Computed values

Crystal	Symmetry	System	Method	Remark	Energy barrier for H2O dissociation from the molecularly adsorbed state (r²SCAN) [eV]	r2SCAN transition-state energy for H2O dissociation [eV]
cubic LiTmCu4	F-43m	(110) face	r2SCAN meta-GGA	on (110), O next to Li and Tm, H to Cu and Tm	0.18	-0.822